CaNiO2 (space group P4/mmm, No. 123), 4 GPa; r2SCAN meta-GGA; atomic volume 11.0 Å³/atom
CaCo4B (space group P6/mmm, No. 191); r2SCAN meta-GGA; atomic volume 12.6 Å³/atom